Calculated properties

HSE06 predicts that monoclinic NiB$_{2}$O$_{4}$ (nickel metaborate) (C2/c) has a Young's modulus in HSE06 of 306 GPa, a shear modulus of 122.3 GPa and a bulk modulus in HSE06 of 204 GPa.